{"formula": "cubic GdPt3", "sg": "#221", "xc": "r2SCAN meta-GGA", "absorption of a small sphere in water (400 to 700 nm) [μm²/μm³]": 8.3, "absorption of a small sphere in water (700 to 1350 nm) [μm²/μm³]": 5.8}
{"formula": "hexagonal Ti4AuSnN2", "sg": "#187", "xc": "r2SCAN meta-GGA", "absorption of a small sphere in water (400 to 700 nm) [μm²/μm³]": 16, "absorption of a small sphere in water (700 to 1350 nm) [μm²/μm³]": 5.1}
{"formula": "rhombohedral CaLa2Cu2Al7", "sg": "#166", "xc": "r2SCAN meta-GGA", "absorption of a small sphere in water (400 to 700 nm) [μm²/μm³]": 12, "absorption of a small sphere in water (700 to 1350 nm) [μm²/μm³]": 3.8}
{"formula": "hexagonal VAlB4", "sg": "#191", "xc": "r2SCAN meta-GGA", "absorption of a small sphere in water (400 to 700 nm) [μm²/μm³]": 15, "absorption of a small sphere in water (700 to 1350 nm) [μm²/μm³]": 5.1}
{"formula": "orthorhombic TiZn4", "sg": "#74", "xc": "r2SCAN meta-GGA", "absorption of a small sphere in water (400 to 700 nm) [μm²/μm³]": 15, "absorption of a small sphere in water (700 to 1350 nm) [μm²/μm³]": 5.6}
{"formula": "SrLa3Ru", "sg": "Pm-3m", "xc": "r2SCAN meta-GGA", "absorption of a small sphere in water (400 to 700 nm) [μm²/μm³]": 17, "absorption of a small sphere in water (700 to 1350 nm) [μm²/μm³]": 7.1}
{"formula": "tetragonal Ba2Pt3AuSb4", "sg": "#115", "xc": "r2SCAN+rVV10", "absorption of a small sphere in water (400 to 700 nm) [μm²/μm³]": 22, "absorption of a small sphere in water (700 to 1350 nm) [μm²/μm³]": 7.8}
{"formula": "tetragonal TiGa2Al", "sg": "#119", "xc": "r2SCAN meta-GGA", "absorption of a small sphere in water (400 to 700 nm) [μm²/μm³]": 8.2, "absorption of a small sphere in water (700 to 1350 nm) [μm²/μm³]": 4.9}
{"formula": "rhombohedral Ca3La5Se8", "sg": "#166", "xc": "r2SCAN+rVV10", "absorption of a small sphere in water (400 to 700 nm) [μm²/μm³]": 15, "absorption of a small sphere in water (700 to 1350 nm) [μm²/μm³]": 29}
{"formula": "tetragonal SrZn2GaSi", "sg": "#107", "xc": "r2SCAN meta-GGA", "absorption of a small sphere in water (400 to 700 nm) [μm²/μm³]": 11, "absorption of a small sphere in water (700 to 1350 nm) [μm²/μm³]": 7.7}
{"formula": "tetragonal UPd2Si2", "sg": "#139", "xc": "r2SCAN meta-GGA", "absorption of a small sphere in water (400 to 700 nm) [μm²/μm³]": 21, "absorption of a small sphere in water (700 to 1350 nm) [μm²/μm³]": 6.0}
{"formula": "rhombohedral SrRh3", "sg": "#166", "xc": "r2SCAN meta-GGA", "absorption of a small sphere in water (400 to 700 nm) [μm²/μm³]": 16, "absorption of a small sphere in water (700 to 1350 nm) [μm²/μm³]": 3.5}
{"formula": "Y6Sb3AsS2", "sg": "C2/m", "xc": "r2SCAN+rVV10", "absorption of a small sphere in water (400 to 700 nm) [μm²/μm³]": 12, "absorption of a small sphere in water (700 to 1350 nm) [μm²/μm³]": 12}
{"formula": "Ta2FeCoRh2Zn2", "sg": "P-4m2", "xc": "r2SCAN meta-GGA", "absorption of a small sphere in water (400 to 700 nm) [μm²/μm³]": 8.9, "absorption of a small sphere in water (700 to 1350 nm) [μm²/μm³]": 4.4}
{"formula": "monoclinic Ag6Ga5", "sg": "#12", "xc": "r2SCAN meta-GGA", "absorption of a small sphere in water (400 to 700 nm) [μm²/μm³]": 8.8, "absorption of a small sphere in water (700 to 1350 nm) [μm²/μm³]": 2.0}
{"formula": "La3Zn3Al", "sg": "C2/m", "xc": "r2SCAN meta-GGA", "absorption of a small sphere in water (400 to 700 nm) [μm²/μm³]": 19, "absorption of a small sphere in water (700 to 1350 nm) [μm²/μm³]": 4.6}
{"formula": "BiCoPtO6", "sg": "P-31c", "xc": "r2SCAN+U", "absorption of a small sphere in water (400 to 700 nm) [μm²/μm³]": 11, "absorption of a small sphere in water (700 to 1350 nm) [μm²/μm³]": 15}
{"formula": "trigonal Ba3Pt2", "sg": "#164", "xc": "r2SCAN meta-GGA", "absorption of a small sphere in water (400 to 700 nm) [μm²/μm³]": 15, "absorption of a small sphere in water (700 to 1350 nm) [μm²/μm³]": 13}
{"formula": "Ti4SiC2", "sg": "Cmcm", "xc": "r2SCAN meta-GGA", "absorption of a small sphere in water (400 to 700 nm) [μm²/μm³]": 12, "absorption of a small sphere in water (700 to 1350 nm) [μm²/μm³]": 6.4}
{"formula": "Pt2CuZn5", "sg": "I4/mmm", "xc": "r2SCAN meta-GGA", "absorption of a small sphere in water (400 to 700 nm) [μm²/μm³]": 26, "absorption of a small sphere in water (700 to 1350 nm) [μm²/μm³]": 2.9}
{"formula": "cubic erbium trialuminide (ErAl3)", "sg": "#221", "xc": "r2SCAN meta-GGA", "absorption of a small sphere in water (400 to 700 nm) [μm²/μm³]": 8.8, "absorption of a small sphere in water (700 to 1350 nm) [μm²/μm³]": 5.4}
{"formula": "orthorhombic YNi2Al10", "sg": "#63", "xc": "r2SCAN meta-GGA", "absorption of a small sphere in water (400 to 700 nm) [μm²/μm³]": 10, "absorption of a small sphere in water (700 to 1350 nm) [μm²/μm³]": 2.9}
{"formula": "C54 TiSi2", "sg": "Fddd", "xc": "r2SCAN meta-GGA", "absorption of a small sphere in water (400 to 700 nm) [μm²/μm³]": 11, "absorption of a small sphere in water (700 to 1350 nm) [μm²/μm³]": 5.8}
{"formula": "tetragonal ThGeSe", "sg": "#139", "xc": "r2SCAN meta-GGA", "absorption of a small sphere in water (400 to 700 nm) [μm²/μm³]": 11, "absorption of a small sphere in water (700 to 1350 nm) [μm²/μm³]": 10}